{"compound": "NbSnS2Se2", "space_group": "P-3m1", "method": "rev-vdW-DF2", "unit cell volume [Å³]": 133.4, "number of formula units Z": 1}
{"compound": "NiCO3", "space_group": "R-3c", "method": "PBE+U", "remark": "not the ground state", "unit cell volume (hexagonal axes, Z = 6) [Å³]": 280.4, "volume per atom [Å³]": 9.346}
{"compound": "lacunar spinel GaV4Se8", "space_group": "F-43m", "method": "optB88-vdW", "unit cell volume [Å³]": 1071, "number of formula units Z": 4, "volume per atom [Å³]": 20.60}
{"compound": "RbPbIrH6", "space_group": "P3m1", "method": "r²SCAN", "unit cell volume [Å³]": 129.2, "number of atoms in the cell": 9}
{"compound": "ordered HgS0.5Se0.5", "space_group": "R3m", "method": "MACE-MPA-0 (machine-learned potential)", "unit cell volume (hexagonal axes, 12 atoms) [Å³]": 348.8}
{"compound": "NbMn3Rh4", "space_group": "P4/mmm", "method": "r²SCAN", "unit cell volume (Z = 1) [Å³]": 116.8}
{"compound": "Be2(BO3)(HF2)", "space_group": "R32", "method": "HSE06", "unit cell volume (hexagonal axes) [Å³]": 327.0, "number of formula units Z": 3}
{"compound": "Pd8Pt11Zn5", "space_group": "P4/mmm", "method": "r²SCAN", "unit cell volume [Å³]": 353.5, "number of formula units Z": 1}
{"compound": "Ni2Sn", "space_group": "Pmmn", "method": "r²SCAN", "unit cell volume [Å³]": 84.41, "number of atoms in the cell": 6}
{"compound": "Y5SnSe4", "space_group": "I4/m", "method": "r2SCAN+rVV10", "unit cell volume [Å³]": 499.4, "number of formula units Z": 2}
{"compound": "TiSiGeNbO8", "space_group": "I-4m2", "method": "r²SCAN", "unit cell volume [Å³]": 255.6, "number of atoms in the cell": 24}
{"compound": "Nb3Mo3PtAl", "space_group": "R3", "method": "SevenNet-l3i5 (machine-learned potential)", "unit cell volume (hexagonal axes, Z = 3) [Å³]": 398.6}